Calculated properties

r2SCAN+rVV10 with HSE06 band edges run on AgI(110)/HgCdTe2(100) [zincblende (110)] interface, fit 2 (remark: not checked against measurements) finished: VBO (film − the substrate) = -0.61 eV, CBO (film − the substrate) = 1.23 eV
r2SCAN+rVV10 with HSE06 band edges run on orthorhombic BaTiO3(010)/GeSe(001) interface finished: VBO (film − the substrate) = -2.62 eV, CBO (film − the substrate) = -0.44 eV
r2SCAN+rVV10 with HSE06 band edges run on Ba2MgWO6(110)/InGaAs2(112) [zincblende (110)] interface finished: VBO (film − the substrate) = -3.20 eV, CBO (film − the substrate) = 0.53 eV
r2SCAN+rVV10 with HSE06 band edges run on ZnSnSb2(110)/tetragonal BaTiO3(210) interface finished: VBO (film − the substrate) = 3.17 eV, CBO (film − the substrate) = 0.25 eV